Computed values

Calculations on BiGaTe2 [R-3m] with r2SCAN+rVV10 yield a cell volume (hexagonal axes, Z = 3) of 363.4 Å³.

Calculations on Ru2SrBaO6 [Amm2] with DFT-PBEsol yield a cell volume of 248.2 Å³ and a number of formula units Z of 2.

Calculations on MoCoGe2 [P21] with DFT-PBEsol yield a cell volume of 109.9 Å³ and a number of atoms in the cell of 8.

Calculations on NbCaSr2O6 [P21/c] with DFT-r2SCAN yield a cell volume (20 atoms) of 286.8 Å³.

With DFT (LDA), we obtain for Al2CoRu [P4/mmm] a cell volume (Z = 1) of 48.24 Å³.

Calculations on ZnSiO3 [R3c] with DFT-r2SCAN yield a cell volume (hexagonal axes, 30 atoms) of 251.2 Å³ and a volume per atom of 8.372 Å³.

Calculations on Eu2PBr [R-3m] with DFT-PBEsol yield a cell volume (hexagonal axes, Z = 3) of 318.5 Å³.

Calculations on Ir3Lu5 [P63/mcm] with DFT-r2SCAN yield a cell volume (16 atoms) of 345.1 Å³.

Calculations on spinel Cr2ZnSe4 with DFT-PBE yield a cell volume (Z = 8) of 1187 Å³ and a volume per atom of 21.20 Å³.

With DFT-r2SCAN, we obtain for Al2Ga2Na [P4/nmm] a cell volume of 198.0 Å³, a number of formula units Z of 2 and a volume per atom of 19.80 Å³.

With SevenNet-0 (machine-learned potential), we obtain for Al4NiAg3 [R-3m] a cell volume (hexagonal axes, Z = 3) of 378.9 Å³.

With DFT-HSE06, we obtain for Sn2Al2Se3S [Fmm2] a cell volume (32 atoms) of 828.8 Å³ and a volume per atom of 25.90 Å³.